Simulation summary

AlCuTe2 (I-42d, no. 122), Al-site Mg, under the most favorable growth conditions for the defect by r²SCAN+rVV10 with HSE06 band edges -> formation energy for EF in the middle of the band gap -0.25 eV
B2 AlRu (Pm-3m, no. 221) by r2SCAN -> mean αL (1000 K) 9.1 ×10⁻⁶ K⁻¹, mean αL (1300 K) 9.3 ×10⁻⁶ K⁻¹
MgNiRhSb (F-43m) by r2SCAN -> Ni-3d N(EF) per eV per Ni atom 0.76, Rh-4d N(EF) per eV per Rh atom 0.80, Sb-5s N(EF) per eV per Sb atom 0.086, Sb-5p N(EF) per eV per Sb atom 0.47
Al3YbSrO7 (Cmm2, no. 35) by r2SCAN -> magnetization 0.076 T
AgK2F5 (P4/mmm, no. 123) by HSE12s (remark: doubtful: it relaxed to a cell whose proportions differ from the given one's by over 8%) -> cell volume per atom 18.8 Å3/atom
Ga2TeS2 (Cc, no. 9) by r²SCAN+rVV10 shifted to the HSE06 gap -> computed onset energy in excess of the band gap Eg 0.06 eV, threshold energy for direct absorption of 10 per micrometer 3.20 eV, 589 nm absorption coefficient due to k-conserving transitions 0.00 per μm, η_max of an ideal 0.5 μm thick solar cell (direct transitions only) 10.3 %
IrMoTaZr (F-43m, no. 216) by r2SCAN -> occupation n_5d per Ir atom 7.8, centre of gravity of the occupied Ir 5d states with respect to the Fermi energy -4.00 eV
NbW6Mo5 (Immm) by r2SCAN -> ε2^inter(0.5 eV) 47, ε2^inter(0.75 eV) 29, ε2^inter(1 eV) 26, ε2^inter(1.25 eV) 25, ε2^inter(1.5 eV) 29, ε2^inter(2 eV) 25